Computed values

At the r2SCAN level, the (001) surface plane of ZnAl2SeS3 [P1, #1] (top layer half a plane of Al, then 2 S, from the bulk band edges) shows a surface ionization potential (IP) of 7.03 eV.